Computed values

ZnCoO$_{2}$ (zinc cobalt oxide) (Pmc2$_{1}$, #26) by r2SCAN+U => unit cell volume (Z = 2) 95.20 Å³
Cd2SeTe (P3m1) by Stillinger-Weber (force field) => cell volume 122.9 Å³, number of atoms in the cell 4
MoAlSb (molybdenum aluminum antimonide) (I4mm, #107) by DFT (r2SCAN) => unit cell volume (Z = 2) 102.3 Å³
Mn-Mo-Co compound MnMo$_{3}$Co$_{4}$ (I4/mmm, #139) by DFT-PBEsol => unit cell volume (16 atoms) 191.6 Å³
ordered Si$_{0.5}$Sn$_{0.5}$ (P6$_{3}$mc, #186) by hybrid DFT (HSE06) => cell volume (12 atoms) 325.1 Å³, volume per atom 27.09 Å³
Li$_{3}$AlAs$_{2}$ (lithium aluminum arsenide) (Ibam, #72) by DFT (r2SCAN) => unit cell volume (Z = 4) 427.7 Å³, volume per atom 17.82 Å³
W-Cr compound W$_{4}$Cr$_{9}$ (R$\bar{3}$m, #166) by r2SCAN+rVV10 => cell volume (hexagonal axes, Z = 3) 498.2 Å³, volume per atom 12.77 Å³
Hf2Ti3CN4 (R-3m) by DFT-PBEsol => volume of the conventional unit cell (hexagonal axes, Z = 3) 309.6 Å³
LiYbSb (Pnma) by DFT (r2SCAN) => cell volume (Z = 4) 284.0 Å³
ordered ZrPtGe$_{0.5}$Sn$_{0.5}$ (R3m, #160) by DFT-PBEsol => unit-cell volume (hexagonal axes, 18 atoms) 364.3 Å³, volume per atom 20.24 Å³
Sc-Ru-Ag compound Sc$_{6}$Ru$_{5}$Ag (Immm, #71) by DFT (r2SCAN) => cell volume (Z = 2) 401.8 Å³
zinc-blende SeZn by RPBE+D4+SOC => volume of the unit cell 179.8 Å³, number of atoms in the cell 8